Calculated properties

At the r2SCAN meta-GGA level, orthorhombic Hf3 Ni2 Si3 (space group Cmcm) shows a mean linear expansion coefficient α at 100 K of 4.6 ppm/°C, a mean linear expansion coefficient α at 200 K of 7.1 ppm/°C, a mean linear expansion coefficient α at room temperature of 8.0 ppm/°C, a mean linear expansion coefficient α at 400 K of 8.4 ppm/°C, a mean linear expansion coefficient α at 500 K of 8.6 ppm/°C and a mean linear expansion coefficient α at 700 K of 8.8 ppm/°C.